Computed values

tetragonal AlMn3Ti2 (space group P4/mmm) | r²SCAN | mean imaginary part of the interband dielectric function from 800 to 2500 nm: 33
tetragonal Ir2SrAs2 (space group I4/mmm) | r²SCAN | mean imaginary part of the interband dielectric function from 800 to 2500 nm: 11
tetragonal CoNb2 (space group I4/mcm) | r²SCAN | mean imaginary part of the interband dielectric function from 800 to 2500 nm: 64
orthorhombic Ti2Sb (space group Pnma) | r²SCAN | mean imaginary part of the interband dielectric function from 800 to 2500 nm: 34
GaTi2C MAX phase (space group P63/mmc) | r²SCAN | mean imaginary part of the interband dielectric function from 800 to 2500 nm: 22
Ba2Ag3AlSn4 (space group P-4m2) | r²SCAN | mean imaginary part of the interband dielectric function from 800 to 2500 nm: 18
monoclinic TiHfSc2P4 (space group P2/m) | r²SCAN | mean imaginary part of the interband dielectric function from 800 to 2500 nm: 13
rhombohedral Mo3C2 (space group R-3c) | r²SCAN | mean imaginary part of the interband dielectric function from 800 to 2500 nm: 46
hexagonal HfSi2 (space group P6222) | r²SCAN | mean imaginary part of the interband dielectric function from 800 to 2500 nm: 25
orthorhombic Zn2Ag2La3Si4 (space group Immm) | r²SCAN | mean imaginary part of the interband dielectric function from 800 to 2500 nm: 23
orthorhombic RuZr2Sc (space group Immm) | r²SCAN | mean imaginary part of the interband dielectric function from 800 to 2500 nm: 33
ZrRuSi (space group P-62m) | r²SCAN | mean imaginary part of the interband dielectric function from 800 to 2500 nm: 21
monoclinic RhNiAc4Br2 (space group P2/m) | r2SCAN+rVV10 | mean imaginary part of the interband dielectric function from 800 to 2500 nm: 18
Hf3NiRhAuAl3 (space group P-6) | r²SCAN | mean imaginary part of the interband dielectric function from 800 to 2500 nm: 29
Ca5Pt2Ag (space group I4/mcm) | r²SCAN | mean imaginary part of the interband dielectric function from 800 to 2500 nm: 31
tetragonal Ga3InBa2Ge4 (space group P-4m2) | r²SCAN | mean imaginary part of the interband dielectric function from 800 to 2500 nm: 21
tetragonal Al8Mg (space group I4/mmm) | r²SCAN | mean imaginary part of the interband dielectric function from 800 to 2500 nm: 60
orthorhombic ZnFe2Ti2 (space group Immm) | r²SCAN | mean imaginary part of the interband dielectric function from 800 to 2500 nm: 36
monoclinic AlIn2Sr2 (space group C2/m) | r²SCAN | mean imaginary part of the interband dielectric function from 800 to 2500 nm: 22
La4FeBi2 (space group I4/mmm) | r2SCAN+rVV10 | mean imaginary part of the interband dielectric function from 800 to 2500 nm: 19
Mg4Au5Zn (space group P4/mmm) | r²SCAN | mean imaginary part of the interband dielectric function from 800 to 2500 nm: 26
La3Mg2Pt3 (space group P63/mcm) | r²SCAN | mean imaginary part of the interband dielectric function from 800 to 2500 nm: 45
orthorhombic Ru4Ti3Ge (space group Pmmm) | r²SCAN | mean imaginary part of the interband dielectric function from 800 to 2500 nm: 16
tetragonal Ru3Ti2Zr (space group P4/mmm) | r²SCAN | mean imaginary part of the interband dielectric function from 800 to 2500 nm: 23